Simulation summary

triclinic V₅W₂Cr₂ intermetallic [P-1, #2] | r2SCAN | theoretical electronic band gap 0.00 eV
rhombohedral Pt₂PdNi₄ intermetallic [R3m, #160], (11-20) facet, 5.3 Å thick film | PBEsol | theoretical electronic band gap 0.00 eV